crystal & space group & system & functional & remark & result & lab value \\
\hline
Fr3RbBrCl3 & Amm2 & - & DFT (PBEsol) & - & refractive index n (λ = 193 nm) 2.054; extinction coefficient κ (λ = 193 nm) 0.446; orientationally averaged refractive index in the long-wavelength limit 1.618 & - \\
MgPb$_{2}$Sn$_{2}$S$_{5}$ & Imm2 & same cell size and shape as MgPb$_{2}$Sn$_{2}$Se$_{5}$ & DFT (PBEsol) & - & lowest ω$_{opt}$(Γ) (< 0 if imaginary) -116.8 cm^-1 & - \\
HfZrCu2Ga2 & P-6m2 & -0.5% uniaxial strain along [0001] & r2SCAN meta-GGA & - & volume 16 Å3/atom & - \\
Mg$_{3}$GeTe & R3m & - & r2SCAN+rVV10 & - & rigidity modulus 20 GPa; E-modulus 52 GPa & - \\
RhF5 & C2/c & - & r2SCAN+rVV10 & - & electron band mass 48.00 m_0 & - \\
Mn$_{3}$Si & I4mm & - & r2SCAN meta-GGA & - & crystal density 6.36 g cm⁻³; cohesive energy per atom 3.81 eV/atom; N(E$_{F}$) 0.609 per eV per atom & Mn3Si (cubic, Fm-3m): density 6.6 g/cm³ \\
amorphous Tm$_{0.8}$Y$_{0.2}$O$_{1.5}$ deposited on monolayer WS$_{2}$ & - & - & r2SCAN meta-GGA & a learned potential made the glass; this method failed its lab check & dielectric film density 8.178 g cm⁻³; high-frequency dielectric constant of the insulator 3.770 & - \\
ordered Ta$_{0.2}$Nb$_{0.8}$Mo (100) surface & P4/mmm & outermost layer 5 Mo, subsurface TaNb$_{4}$ & r2SCAN meta-GGA & - & vacuum work function 3.8 eV & - \\